DFT results

## Al2 As2 Ga1 In1 Sb2 in Pm, No. 6
r²SCAN results
shortest As nearest-neighbour distance: 2.437 Å
longest center-to-vertex distance in the As coordination polyhedron: 2.626 Å